Q: What does DFT (r2SCAN) give for CuMg3Zn8 (#160)?
A: The intraband plasma frequency is 5.97 eV, the √⟨v_F²⟩ is 9.73 ×10⁵ m/s, the resistivity–mean free path product (ρλ) is 14.2 ×10⁻¹⁶ Ω m², the minimum unscreened plasma frequency is 5.93 eV, the maximum Drude plasma frequency is 6.04 eV and the ρ_0λ along the best axis is 13.8 ×10⁻¹⁶ Ω m².

Q: What does r2SCAN+rVV10 give for PtS6Ta2 (#12)?
A: The intraband plasma frequency is 1.78 eV, the √⟨v_F²⟩ is 4.32 ×10⁵ m/s, the resistivity–mean free path product (ρλ) is 72.3 ×10⁻¹⁶ Ω m², the minimum unscreened plasma frequency is 0.20 eV, the maximum Drude plasma frequency is 2.94 eV and the ρ_0λ along the best axis is 27.3 ×10⁻¹⁶ Ω m².

Q: What does DFT (r2SCAN) give for Zr3GaP (Cmcm)?
A: The intraband plasma frequency is 2.89 eV, the √⟨v_F²⟩ is 3.57 ×10⁵ m/s, the resistivity–mean free path product (ρλ) is 22.0 ×10⁻¹⁶ Ω m², the minimum unscreened plasma frequency is 1.97 eV, the maximum Drude plasma frequency is 3.27 eV and the ρ_0λ along the best axis is 16.2 ×10⁻¹⁶ Ω m².

Q: What does DFT (r2SCAN) give for Mg2AgIn (P4/mmm)?
A: The intraband plasma frequency is 7.81 eV, the √⟨v_F²⟩ is 12.4 ×10⁵ m/s, the resistivity–mean free path product (ρλ) is 10.6 ×10⁻¹⁶ Ω m², the minimum unscreened plasma frequency is 7.77 eV, the maximum Drude plasma frequency is 7.82 eV and the ρ_0λ along the best axis is 10.4 ×10⁻¹⁶ Ω m².

Q: What does DFT (r2SCAN) give for HfPt2Zr2 (#127)?
A: The intraband plasma frequency is 2.82 eV, the √⟨v_F²⟩ is 2.30 ×10⁵ m/s, the resistivity–mean free path product (ρλ) is 16.2 ×10⁻¹⁶ Ω m², the minimum unscreened plasma frequency is 2.26 eV, the maximum Drude plasma frequency is 3.70 eV and the ρ_0λ along the best axis is 10.2 ×10⁻¹⁶ Ω m².

Task: estimate the DFT (r2SCAN) result for CaIrZn11 (#12).
Answer: intraband plasma frequency 4.86 eV, √⟨v_F²⟩ 6.32 ×10⁵ m/s, resistivity–mean free path product (ρλ) 14.3 ×10⁻¹⁶ Ω m², minimum unscreened plasma frequency 3.93 eV, maximum Drude plasma frequency 5.56 eV and ρ_0λ along the best axis 11.8 ×10⁻¹⁶ Ω m²

Q: What does DFT (r2SCAN) give for IrNb2Rh (#123)?
A: The intraband plasma frequency is 7.59 eV, the √⟨v_F²⟩ is 6.69 ×10⁵ m/s, the resistivity–mean free path product (ρλ) is 6.10 ×10⁻¹⁶ Ω m², the minimum unscreened plasma frequency is 7.49 eV, the maximum Drude plasma frequency is 7.77 eV and the ρ_0λ along the best axis is 5.86 ×10⁻¹⁶ Ω m².

Q: What does DFT (r2SCAN) give for Fe4Zn (#87)?
A: The intraband plasma frequency is 6.27 eV, the √⟨v_F²⟩ is 5.69 ×10⁵ m/s, the resistivity–mean free path product (ρλ) is 9.52 ×10⁻¹⁶ Ω m², the minimum unscreened plasma frequency is 6.24 eV, the maximum Drude plasma frequency is 6.29 eV and the ρ_0λ along the best axis is 8.27 ×10⁻¹⁶ Ω m².

Task: estimate the DFT (r2SCAN) result for CuNi9Zn2 (#123).
Answer: intraband plasma frequency 5.19 eV, √⟨v_F²⟩ 4.13 ×10⁵ m/s, resistivity–mean free path product (ρλ) 9.07 ×10⁻¹⁶ Ω m², minimum unscreened plasma frequency 5.15 eV, maximum Drude plasma frequency 5.21 eV and ρ_0λ along the best axis 9.01 ×10⁻¹⁶ Ω m²

Q: What does DFT (r2SCAN) give for Pt2Sc3Y (#26)?
A: The intraband plasma frequency is 1.85 eV, the √⟨v_F²⟩ is 1.71 ×10⁵ m/s, the resistivity–mean free path product (ρλ) is 26.8 ×10⁻¹⁶ Ω m², the minimum unscreened plasma frequency is 1.52 eV, the maximum Drude plasma frequency is 2.14 eV and the ρ_0λ along the best axis is 20.3 ×10⁻¹⁶ Ω m².

Task: estimate the DFT (r2SCAN) result for Ca2Zn17 (R-3m).
Answer: intraband plasma frequency 4.81 eV, √⟨v_F²⟩ 6.70 ×10⁵ m/s, resistivity–mean free path product (ρλ) 15.2 ×10⁻¹⁶ Ω m², minimum unscreened plasma frequency 4.79 eV, maximum Drude plasma frequency 4.83 eV and ρ_0λ along the best axis 14.9 ×10⁻¹⁶ Ω m²

Task: estimate the DFT (r2SCAN) result for Ag2LaMg5 (#71).
Answer: intraband plasma frequency 5.06 eV, √⟨v_F²⟩ 6.37 ×10⁵ m/s, resistivity–mean free path product (ρλ) 13.1 ×10⁻¹⁶ Ω m², minimum unscreened plasma frequency 4.35 eV, maximum Drude plasma frequency 5.55 eV and ρ_0λ along the best axis 10.8 ×10⁻¹⁶ Ω m²

Task: estimate the DFT (r2SCAN) result for Ga8SnZn6 (#148).
Answer: intraband plasma frequency 6.84 eV, √⟨v_F²⟩ 10.0 ×10⁵ m/s, resistivity–mean free path product (ρλ) 11.3 ×10⁻¹⁶ Ω m², minimum unscreened plasma frequency 5.26 eV, maximum Drude plasma frequency 7.51 eV and ρ_0λ along the best axis 9.71 ×10⁻¹⁶ Ω m²

Task: estimate the DFT (r2SCAN) result for Ti6InGa (P-6m2).
Answer: intraband plasma frequency 1.74 eV, √⟨v_F²⟩ 2.08 ×10⁵ m/s, resistivity–mean free path product (ρλ) 36.6 ×10⁻¹⁶ Ω m², minimum unscreened plasma frequency 1.65 eV, maximum Drude plasma frequency 1.91 eV and ρ_0λ along the best axis 30.7 ×10⁻¹⁶ Ω m²

Task: estimate the DFT (r2SCAN) result for Hf4Sb7Sn (#6).
Answer: intraband plasma frequency 2.40 eV, √⟨v_F²⟩ 4.39 ×10⁵ m/s, resistivity–mean free path product (ρλ) 40.0 ×10⁻¹⁶ Ω m², minimum unscreened plasma frequency 0.98 eV, maximum Drude plasma frequency 3.17 eV and ρ_0λ along the best axis 24.3 ×10⁻¹⁶ Ω m²

Task: estimate the DFT (r2SCAN) result for La2Rh12Si7 (#174).
Answer: intraband plasma frequency 2.22 eV, √⟨v_F²⟩ 3.01 ×10⁵ m/s, resistivity–mean free path product (ρλ) 34.1 ×10⁻¹⁶ Ω m², minimum unscreened plasma frequency 1.68 eV, maximum Drude plasma frequency 3.01 eV and ρ_0λ along the best axis 20.4 ×10⁻¹⁶ Ω m²